CaZn3F8 (Cm) by r²SCAN -> hole effective mass along the c axis 1.5 m_e, b-axis hole effective mass 2.9 m_e
ZnTiN2 (I-42d) by r²SCAN -> phonon free energy at 50 K 73 meV atom⁻¹, phonon free energy at 100 K 71 meV atom⁻¹, phonon free energy at 200 K 63 meV atom⁻¹, phonon free energy at 298 K 49 meV atom⁻¹, phonon free energy at 600 K -32 meV atom⁻¹, phonon free energy at 1000 K -192 meV atom⁻¹
Na3CoO4 (Fmm2) by r²SCAN+U -> electron effective mass m_n* (density of states) 6.7 m_e, effective density of states for electrons at T = 300 K 4.3e+20 cm⁻³, CB1–CB2 separation within the CBM spin channel 0.15 eV, valence-band hole effective mass 8.8 m_e, density-of-states mass m_d* for holes 9.9 m_e, effective density of states in the valence band at 300 K 7.8e+20 cm⁻³
monoclinic TlGaSe2 by r²SCAN+rVV10 -> electron effective mass m_n* (density of states) 0.81 m_e, effective density of states for electrons at T = 300 K 1.8e+19 cm⁻³, energy difference between the first and second conduction bands 0.12 eV, valence-band hole effective mass 0.29 m_e, density-of-states mass m_d* for holes 0.35 m_e, effective density of states in the valence band at 300 K 5.2e+18 cm⁻³
Hf3FeRu2 (P4/mmm) by r²SCAN -> E_f -0.62 eV/atom
Ti6C3ON2 (C2/m) by r²SCAN -> incompressibility 268 GPa
Rb2BaPaSe4 (P2/m) by r²SCAN+rVV10 shifted to the HSE06 gap -> n_∞ 2.09, ε_∞ 4.37, refractive index n (λ = 589 nm) 2.18, birefringence in the long-wavelength limit 0.117, birefringence at 589 nm 0.149, photon energy at which the direct absorption coefficient reaches 1 μm⁻¹ 2.72 eV
C12H8O14Sr2 (P-1) by r²SCAN+rVV10 -> K/μ 1.82, speed of longitudinal sound waves 5.01 km/s, v_t 2.82 km/s, mean sound velocity v_m 3.14 km/s, Θ_D 423 K, κ_min 1.2 W m⁻¹ K⁻¹
SrYPd2Ga2 (P-3m1) by r²SCAN -> Ga 4p orbital occupancy per atom 2.4, band center ε_4p − E_F of occupied Ga states -2.13 eV
GaVO4 (Cmcm), under uniaxial strain of -0.75% in the [100] direction by HSE06+BSE -> binding energy of the lowest Q = 0 exciton 1.103 eV, spectral position of the lowest-energy bright exciton 3.973 eV, n(589 nm) with excitonic effects 2.150
YAsS4 (P-1) by r²SCAN+rVV10 -> single-axis rms displacement u_rms (Y, 298 K) 0.121 angstrom, single-axis rms displacement u_rms (As, 298 K) 0.115 angstrom, single-axis rms displacement u_rms (S, 298 K) 0.130 angstrom
SrGaTaO5 (C2/c), -0.75% uniaxial strain along [010] by r²SCAN -> electron effective mass m* 0.74 m_e
Sr2Pd2Ag (Immm) by MACE-MPA-0 (machine-learned potential) -> lowest zone-center optical phonon frequency (negative if imaginary) 64.55 cm⁻¹
Sc2ZrSe4 (C2/m) by r²SCAN -> abs. cross section per particle volume (small sphere in water, 400–700 nm) 11 μm²/μm³, abs. cross section per particle volume (small sphere in water, 700–1350 nm) 9.3 μm²/μm³
HfO2 (Pca21), Ta on Hf's site next to interstitial H by r²SCAN (remark: some electrons of Ta_Hf–H_i(-5) may be the host's own; some electrons of Ta_Hf–H_i(-6) may be the host's own; Ta_Hf–H_i(-6) may not be converged) -> E(6−/5−) - E_VBM 4.87 eV
La3S5 (P63/mcm) by r²SCAN -> cell volume per atom 24.0 Å³ per atom
Mg8B5N10I (Imma), for T = 300 K by r²SCAN -> κ_L along a 9.8 W m⁻¹ K⁻¹, b-axis lattice thermal conductivity 7.5 W m⁻¹ K⁻¹, lattice thermal conductivity κ_l in the c direction 7.9 W m⁻¹ K⁻¹
KIO2F2 (Pca21) by r²SCAN -> peak center of the strongest Raman line 808 cm⁻¹, strongest Raman peak area as % of total spectral area 24, differential Raman cross section per unit volume of the strongest line 240 ×10⁻⁹ per cm per sr, total Raman scattering efficiency 1000 ×10⁻⁹ per cm per sr, average electronic contribution to the dielectric constant 2.58
AlGa4NP4 (P1), -2.4% biaxial strain in the (001) plane by PET-OMAD-S (machine-learned potential) -> strain energy 11.35 meV atom⁻¹, direction-averaged in-plane stress σ_ip (positive for tension) -4.304 GPa
CsIn2ZrCl8 (P-1) by r²SCAN+rVV10 -> magnitude of e²qQ/h at the In site 294 MHz, max. NQR freq. (In) 48.8 MHz, V_zz at the Zr nucleus -2.80 ×10²¹ V/m², asymmetry parameter η of the Zr EFG tensor 0.06, magnitude of e²qQ/h at the Zr site 11.9 MHz, max. NQR freq. (Zr) 3.57 MHz
YNi2Al (Pmmn) by r²SCAN -> bare plasma frequency ω_pl 4.49 eV, v_F,rms 4.54 ×10⁵ m/s, product of resistivity and mean free path 12.1 ×10⁻¹⁶ Ω m², smallest intraband plasma frequency 3.01 eV, ħω_p (max) 5.36 eV, product of bulk resistivity and mean free path (ρ_0λ) along the optimal axis 9.30 ×10⁻¹⁶ Ω m²
BaLaCuSe2S (Cmcm) by r²SCAN+rVV10 -> hole effective mass along the a axis 0.87 m_e, b-axis hole effective mass 1.1 m_e, hole effective mass along the c axis 2.5 m_e
orthorhombic YF3(101) on top of α-CaF2(111) by r²SCAN+rVV10 with HSE06 band edges -> valence band discontinuity ΔE_v (positive if higher in YF3) -0.73 eV, conduction band discontinuity ΔE_c (positive if higher in YF3) 0.10 eV
CeAl2 (Fd-3m) by revPBE+D3 -> magnetic moment 0.28 μB per atom